Simulation summary

LiRh$_2$Sn (space group Fm$\bar{3}$m, No. 225)
functional: PBEsol+DMFT
linear specific heat coefficient γ: 3.296 mJ/(mol K²)

Ge$_2$Mn (space group I4/mmm, No. 139)
functional: PBEsol+DMFT
linear specific heat coefficient γ: 42.39 mJ/(mol K²)